Calculated properties

| Formula | Space group | Functional | Result |
|---|---|---|---|
| intermetallic Y₂RuIn₃ | P6₃/mmc | DFT (r2SCAN) | cell volume 269.5 Å³; number of formula units Z 2 |
| AgPbAuO2 | C2/c | DFT (r2SCAN) | conventional cell volume (20 atoms) 359.0 Å³ |
| IrCu6Ga | Fm-3m | DFT (r2SCAN) | cell volume (Z = 4) 391.4 Å³ |
| CsF₆RbTe | P3 | DFT (r2SCAN) | volume of the unit cell (9 atoms) 169.1 Å³; volume per atom 18.79 Å³ |